First-principles data

At the r2SCAN+rVV10 level, mercury(I) perrhenate (HgReO4) (P2_1/c, no. 14) shows a layer ionisation energy of 8.44 eV, a layer electron affinity of 5.01 eV, a layer thickness between outermost nuclei of 6.69 Å, a layer spacing in the crystal of 5.09 Å and a shortest contact between layers of 2.60 Å.
According to r2SCAN+rVV10, Cu2Li2PaTe4 (C2/m, no. 12) has a layer ionisation energy of 4.00 eV, a layer electron affinity of 3.51 eV, a layer thickness between outermost nuclei of 4.16 Å, a layer spacing in the crystal of 7.26 Å and a shortest contact between layers of 3.46 Å.